First-principles data

With LDA, we obtain for TaMoC2 (space group P-3m1) a conventional cell volume (Z = 1) of 42.95 Å³.